| Formula | Space group | Method | Result |
|---|---|---|---|
| KSr$_4$(BO$_3$)$_3$ | Ama2 | r2SCAN | number of 3p electrons per potassium atom in filled states 6.0; band center ε_3p − E$_{VBM}$ of occupied K states -12.66 eV; number of 2p electrons per boron atom in filled states 1.1; band center ε_2p − E$_{VBM}$ of occupied B states -3.91 eV; number of 2p electrons per oxygen atom in filled states 5.1; band center ε_2p − E$_{VBM}$ of occupied O states -2.26 eV |
| elpasolite Rb$_2$NaYF$_6$ | - | r2SCAN | number of 4p electrons per rubidium atom in filled states 6.0; band center ε_4p − E$_{VBM}$ of occupied Rb states -6.92 eV; number of 4d electrons per yttrium atom in filled states 1.1; band center ε_4d − E$_{VBM}$ of occupied Y states -1.31 eV; number of 2p electrons per fluorine atom in filled states 5.7; band center ε_2p − E$_{VBM}$ of occupied F states -0.68 eV |
| InOF | P4$_1$2$_1$2 | r2SCAN | number of 2p electrons per fluorine atom in filled states 5.5; band center ε_2p − E$_{VBM}$ of occupied F states -3.99 eV |
| Ca$_5$Cu$_2$N$_4$ | P4/ncc | r2SCAN | number of 3d electrons per copper atom in filled states 9.5; band center ε_3d − E$_{VBM}$ of occupied Cu states -2.66 eV; number of 2p electrons per nitrogen atom in filled states 4.8; band center ε_2p − E$_{VBM}$ of occupied N states -1.88 eV |
| Y$_8$Ir | P$\bar{6}$2m | r2SCAN | number of 4d electrons per yttrium atom in filled states 2.0; band center ε_4d − E$_F$ of occupied Y states -1.08 eV; number of 5d electrons per iridium atom in filled states 8.2; band center ε_5d − E$_F$ of occupied Ir states -2.58 eV |
| C21H15BrO | P-1 | r2SCAN+rVV10 | number of 2p electrons per carbon atom in filled states 2.8; band center ε_2p − E$_{VBM}$ of occupied C states -4.79 eV; number of 1s electrons per hydrogen atom in filled states 0.7; band center ε_1s − E$_{VBM}$ of occupied H states -5.89 eV; number of 2p electrons per oxygen atom in filled states 4.3; band center ε_2p − E$_{VBM}$ of occupied O states -4.82 eV |
| Tl3Pa2PuTe6 | C2/m | r2SCAN+rVV10 | number of 6d electrons per plutonium atom in filled states 2.0; number of 5f electrons per plutonium atom in filled states 5.6; band center ε_5f − E$_{VBM}$ of occupied Pu states -0.80 eV; number of 5s electrons per tellurium atom in filled states 1.6; band center ε_5s − E$_{VBM}$ of occupied Te states -11.68 eV; number of 5p electrons per tellurium atom in filled states 4.3 |
| C10H6ClNO2 | P21/c | r2SCAN+rVV10 | number of 2p electrons per carbon atom in filled states 2.7; band center ε_2p − E$_{VBM}$ of occupied C states -4.93 eV; number of 1s electrons per hydrogen atom in filled states 0.7; band center ε_1s − E$_{VBM}$ of occupied H states -5.94 eV; number of 2p electrons per oxygen atom in filled states 4.3; band center ε_2p − E$_{VBM}$ of occupied O states -4.53 eV |